amorphous La–O–Nb–B–Si–Mg (4.3 at.% La, 57.3 at.% O, 2.3 at.% Nb, 12.8 at.% B, 2.7 at.% Si and 20.6 at.% Mg) / r2SCAN+rVV10 (remark: a learned potential made the glass; this method failed its lab check; its conductivities tend to be low) / Allen-Feldman thermal conductivity (600 K) 1.02 W/(m K)
intermetallic Pd2AgGa2 (P4/mbm, No. 127) / r2SCAN / interband ε2 (0.5 eV) 26 / interband ε2 (0.75 eV) 18 / interband ε2 (1 eV) 21 / interband ε2 (1.25 eV) 18 / interband ε2 (1.5 eV) 15 / interband ε2 (2 eV) 16
Y3In3HfSe8 (yttrium indium hafnium selenide) (R-3m, No. 166) / r2SCAN+rVV10 / distance to the next valence band 0.78 eV
luzonite-type In3GaAs4 (P-43m, No. 215) / r2SCAN + SOC (remark: The undoped crystal's own electrons and holes change the coefficient by 10 μV/K or more up to 10¹⁸ per cm³ at 300 K, up to 10¹⁹ at 600 K and up to 10¹⁹ at 900 K, and the second set's often at heavier doping and lower temperature too. Those values, of which some even have their sign reversed, hang on the gap, and on giving electrons and holes the same relaxation time. r2SCAN usually makes a gap too narrow. HSE06 gives these bands a gap of 0.48 eV) / undoped Seebeck coefficient with scattering by density of states (300 K) -222 μV/K / undoped Seebeck coefficient with scattering by density of states (600 K) -98 μV/K / undoped Seebeck coefficient with scattering by density of states (900 K) -67 μV/K
NbO (niobium oxide) (Pm-3m, No. 221) / r2SCAN / shear modulus 158 GPa / Young's modulus 394 GPa / Poisson ratio 0.25 / density 7.23 g/cm³ / hydrostatic bulk modulus 260 GPa / universal anisotropy index 0.48; vs observed: density = 7.27 g/cm³ (NaCl-related)
SrNiC (strontium nickel carbide) (C2/m, No. 12) / r2SCAN / magnetic moment 0.00 μB per atom
Bi4As2Se3 (P-3m1), -3% uniaxial strain along [1-100], other dimensions held / rVV10 / energy relative to the unstrained cell 8.299 meV/atom / uniaxial stress, positive in tension -3.112 GPa
cubic Cr3B7O13Br boracite / r2SCAN+U / electron density of states mass 21 m_e / effective density of conduction states at 300 K 2.4e+21 per cm³ / distance to the next conduction band of its spin 0.00 eV / hole mass 14 m_e / hole density of states mass 11 m_e / effective density of valence states at 300 K 8.8e+20 per cm³
ErNi2P2 (erbium nickel phosphide) (I4/mmm, No. 139) / r2SCAN / electron phonon coupling lambda 0.28 / three lowest branches share of lambda 21 % / superconducting temperature without 4f moments 0.00 K / superconducting temperature anisotropic without 4f moments 0.00 K / Sommerfeld coefficient with phonon enhancement 4.6 mJ/(K² mol of formula units) / states of both spins at Fermi level 0.31 per eV per atom
Fe2Se3S (Pm, No. 6), (110) surface, top layer 2 Se, then 2 Fe, from the bulk band edges / HSE06 / surface electron affinity 3.72 eV
Rh2UO6 (rhodium uranium oxide) (P42/mnm, No. 136) / r2SCAN + SOC (remark: The undoped crystal's own electrons and holes change the coefficient by 10 μV/K or more up to 10¹⁹ per cm³ at 600 K and up to 10²⁰ at 900 K, and the second set's often at heavier doping and lower temperature too. Those values hang on the gap, and on giving electrons and holes the same relaxation time. r2SCAN usually makes a gap too narrow. HSE06 gives these bands a gap of 1.96 eV) / undoped conductivity over relaxation time (a, 300 K) 0.00069 ×10¹⁸ per Ω m s / undoped conductivity over relaxation time (a, 600 K) 0.18 ×10¹⁸ per Ω m s / undoped conductivity over relaxation time (a, 900 K) 1.2 ×10¹⁸ per Ω m s / undoped conductivity over relaxation time (c, 300 K) 0.00079 ×10¹⁸ per Ω m s / undoped conductivity over relaxation time (c, 600 K) 0.21 ×10¹⁸ per Ω m s / undoped conductivity over relaxation time (c, 900 K) 1.3 ×10¹⁸ per Ω m s
R-3m As(0001) on R32 Ni3Se2(11-20) / r2SCAN+rVV10 / shortest distance across 2.23 Å / contact potential 0.124 eV